DFT results

When the F–Ca complex (FO–CaGa) in monoclinic gallium oxide is calculated with HSE06, the binding energy E_b for Fermi level at the host's own trapped hole's level (> 0 is attractive) is 0.33 eV, the binding energy E_b for E_F = E_v + E_g/2 (> 0 is attractive) is 0.85 eV, the binding energy E_b for n-type limit, E_F = E_c (> 0 is attractive) is 0.85 eV and the binding energy E_b for neutral pair from neutral constituents (> 0 is attractive) is 4.27 eV.